DFT results

Compound, Symmetry, Functional, Remark, Result
hexagonal Gd₃CoGa₅, "P6̄2m, hexagonal", r2SCAN, -, unit-cell volume (9 atoms) 181.8 Å³
trigonal LiAl₃Ti₂O₉, "P3, trigonal", r2SCAN, -, unit-cell volume (30 atoms) 275.1 Å³
rhombohedral MgTiCl₆, "R3̄, rhombohedral", HISS, -, "unit-cell volume (hexagonal axes, Z = 3) 544.4 Å³"
LiGd2Ge2Si, Pnnm, PBE+U, -, unit-cell volume 504.7 Å³; number of atoms in the cell 24
Al6SbAs5, R3, LC-ωPBE, -, unit-cell volume (hexagonal axes) 832.0 Å³; number of formula units Z 3
tetragonal NiAu₂Zn₃, "P4/mmm, tetragonal", PET-OMat-S (machine-learned potential), -, unit-cell volume (6 atoms) 88.89 Å³
monoclinic BiAsSb₆Se₁₂, "Pm, monoclinic", MACE-MPA-0+D3(BJ) (machine-learned potential), -, unit-cell volume 520.1 Å³; number of atoms in the cell 20; volume per atom 26.00 Å³
hexagonal Mn₆Pd₆Ge₅, "P6̄2m, hexagonal", PBE, -, unit-cell volume (17 atoms) 258.1 Å³
SnGeO4, P-421m, CHGNet 0.3.0 (machine-learned potential), -, unit-cell volume (12 atoms) 133.8 Å³; volume per atom 11.15 Å³
trigonal ZrWTaC₃, "P3m1, trigonal", PBE, -, unit-cell volume (Z = 1) 68.52 Å³
trigonal ordered SnS₀.₅Se₁.₅, "P3m1, trigonal", rev-vdW-DF2, -, unit-cell volume (6 atoms) 146.0 Å³
AuCu3-type ScIn3, Pm-3m, r2SCAN, -, unit-cell volume 90.63 Å³; number of formula units Z 1
cubic Mg₃NiO₄, "Pm3̄m, cubic", rigid-ion Morse (force field), not the ground state, unit-cell volume (Z = 1) 75.53 Å³; volume per atom 9.441 Å³
tetragonal Be₂NiO₃, "P4₂/mmc, tetragonal", HSEsol, -, unit-cell volume (Z = 2) 90.96 Å³
tetragonal Fe₂Pd₃Zn, "P4/mmm, tetragonal", PBEsol, -, unit-cell volume (Z = 1) 80.31 Å³
monoclinic BeCd₂ZnTe₄, "Cm, monoclinic", PBEsol, -, unit-cell volume 470.5 Å³; number of formula units Z 2; volume per atom 29.41 Å³
orthorhombic Mo₃ReS₈, "Pmm2, orthorhombic", optB88-vdW, -, unit-cell volume (Z = 1) 217.9 Å³
tetragonal Zr₃Ti₅Co₂Ag₆, "I4mm, tetragonal", PBEsol, doubtful: it relaxed to a cell whose proportions differ from the given one's by over 8%, unit-cell volume 526.0 Å³; number of atoms in the cell 32; volume per atom 16.44 Å³
Mn3Co2, R-3m, r2SCAN, -, "unit-cell volume (hexagonal axes, 15 atoms) 184.9 Å³"
Al3P3As8, P-6, PET-OMat-S (machine-learned potential), -, unit-cell volume 366.3 Å³; number of formula units Z 1
rutile molybdenum(IV) oxide, "P4₂/mnm, tetragonal", PBEsol, -, unit-cell volume (6 atoms) 67.37 Å³
1T-hafnium disulphide, -, rev-vdW-DF2, -, unit-cell volume (3 atoms) 65.82 Å³
VO, P63/mmc, PBE+U, -, unit-cell volume 41.48 Å³; number of formula units Z 2; volume per atom 10.37 Å³
rhombohedral barium titanium oxide, -, MACE-MPA-0 (machine-learned potential), -, unit-cell volume (hexagonal axes) 202.2 Å³; number of atoms in the cell 15